1. anti-bixbyite magnesium arsenide, scandium-on-magnesium substitution (ScMg): r²SCAN with HSE06 band edges (remark: further charges may be stable) (0/+1) level relative to the valence band maximum 1.87 eV, (0/+1) level's depth below the conduction band minimum 0.18 eV
2. α-aluminium oxide [R-3c], interstitial copper (Cu<sub>i</sub>): PBE0 (+2/+3) level relative to the valence band maximum 1.16 eV, (+1/+2) level relative to the valence band maximum 3.17 eV
3. Cu<sub>2</sub>BaGeS<sub>4</sub> [P3<sub>1</sub>21], germanium-site vacancy (VGe): HSE06 (remark: further charges may be stable) (-4/-2) level relative to the valence band maximum 2.30 eV, (-4/-2) level's depth below the conduction band minimum 0.09 eV
4. lithium niobite [P6<sub>3</sub>/mmc], oxygen-site vacancy (VO): HSE06 (-1/0) level relative to the valence band maximum 1.74 eV, (-1/0) level's depth below the conduction band minimum 0.67 eV, (-2/-1) level relative to the valence band maximum 2.31 eV
5. HfSiO4 [I41/amd], Si on Hf's site: HSE06 (remark: the host may rearrange around Si_Hf(+2)) (+1/+2) level relative to the valence band maximum 0.39 eV, (+1/+2) level's depth below the conduction band minimum 6.85 eV
6. double perovskite strontium yttrium tantalate, antisite tantalum on the yttrium sublattice (TaY): HSE06 (+1/+2) level relative to the valence band maximum 4.79 eV, (+1/+2) level's depth below the conduction band minimum 0.68 eV, (0/+1) level relative to the valence band maximum 5.06 eV, (0/+1) level's depth below the conduction band minimum 0.41 eV
7. Mg2In2Se5 [P-3m1], Al on Mg's site: r²SCAN+rVV10 with HSE06 band edges (0/+1) level relative to the valence band maximum 1.43 eV, (0/+1) level's depth below the conduction band minimum 0.01 eV
8. magnesia, complex of a sodium-on-magnesium substitution and a sodium-on-magnesium substitution (NaMg–NaMg): r2SCAN (-1/0) level relative to the valence band maximum 0.20 eV, (-2/-1) level relative to the valence band maximum 0.61 eV
9. beta-Ga2O3 [C2/m], Au on Ga's site, site 4i at 0.34 0 0.19: HSE06 (+1/+2) level relative to the valence band maximum 1.31 eV, (+1/+2) level's depth below the conduction band minimum 2.89 eV, (0/+1) level relative to the valence band maximum 2.01 eV, (0/+1) level's depth below the conduction band minimum 2.20 eV, (-1/0) level relative to the valence band maximum 3.20 eV, (-1/0) level's depth below the conduction band minimum 1.01 eV
10. BaSi<sub>2</sub>P<sub>2</sub> [P4<sub>2</sub>mc], interstitial hydrogen (H<sub>i</sub>): DD-RSH-CAM (-1/+1) level relative to the valence band maximum 0.92 eV, (-1/+1) level's depth below the conduction band minimum 0.40 eV
11. CdMgTe<sub>2</sub> [P3m1], nitrogen-on-tellurium substitution (NTe), on the 1b lattice site, (x, y, z) = (1/3, 2/3, 0.12): HSE06 (-1/0) level relative to the valence band maximum 0.24 eV, (-1/0) level's depth below the conduction band minimum 1.98 eV
12. alpha-quartz SiO2 [P3221], C on O's site next to C on O's site: HSE06 (remark: the host may rearrange around C_O–C_O(+2)) (0/+2) level relative to the valence band maximum 2.06 eV, (0/+2) level's depth below the conduction band minimum 5.72 eV
13. Be<sub>2</sub>MgTe<sub>3</sub> [Cc], lithium-on-magnesium substitution (LiMg): r²SCAN+rVV10 with HSE06 band edges (-1/0) level relative to the valence band maximum 0.09 eV, (-1/0) level's depth below the conduction band minimum 2.67 eV
14. MoBa<sub>3</sub>O<sub>6</sub> [C2/m], oxygen-site vacancy (VO), lattice site 4i, frac. coords [0.3, 0, 0.2]: r²SCAN with HSE06 band edges (remark: further charges may be stable; The perfect crystal gains by a distortion that a defect or a carrier set off in another calculation, so it is probably unstable at 0 K, and these numbers are for the undistorted form) (+1/+2) level relative to the valence band maximum 3.08 eV, (+1/+2) level's depth below the conduction band minimum 0.23 eV
15. m-hafnium dioxide, complex of a lanthanum-on-hafnium substitution and an yttrium-on-hafnium substitution (LaHf–YHf): PBE0 (remark: the host may rearrange around La_Hf–Y_Hf(0)) (-2/0) level relative to the valence band maximum 1.54 eV
16. NaBS2 [R-3c], B on S's site, site 18e at 0.88 0 0.25: DD-RSH-CAM (-2/-1) level relative to the valence band maximum 4.05 eV, (-2/-1) level's depth below the conduction band minimum 0.59 eV